monoclinic CuH₄P₂O₆ (P2₁/c, #14)
functional: DFT-r2SCAN
mean Bader basin volume V_Bader of Cu: 10.4 Å3
mean Bader basin volume V_Bader of H: 5.6 Å3
mean Bader basin volume V_Bader of P: 3.6 Å3
mean Bader basin volume V_Bader of O: 16.0 Å3

Cs2Pd3USe6 (Fmmm)
functional: r²SCAN+rVV10
mean Bader basin volume V_Bader of Cs: 37.4 Å3
mean Bader basin volume V_Bader of Pd: 21.1 Å3
mean Bader basin volume V_Bader of U: 20.1 Å3
mean Bader basin volume V_Bader of Se: 31.2 Å3

triclinic SiO₂ (P1̄, #2)
functional: DFT-r2SCAN
mean Bader basin volume V_Bader of Si: 2.7 Å3
mean Bader basin volume V_Bader of O: 18.5 Å3

rhombohedral ZrY₃K₃S₈ (R3̄m, #166)
functional: r²SCAN+rVV10
mean Bader basin volume V_Bader of K: 21.1 Å3
mean Bader basin volume V_Bader of Y: 14.4 Å3
mean Bader basin volume V_Bader of Zr: 12.6 Å3
mean Bader basin volume V_Bader of S: 33.4 Å3